{"compound": "Fe5NiO8", "space_group": "C2/m", "method": "GW (G0W0@HSE06)", "separation of the spin-resolved valence band edges Ev↑ and Ev↓ [eV]": 1.96, "magnitude of the conduction-band-edge exchange splitting [eV]": 0.90, "QP renormalization factor Z_VBM": 0.64, "quasiparticle weight at the conduction band minimum": 0.70}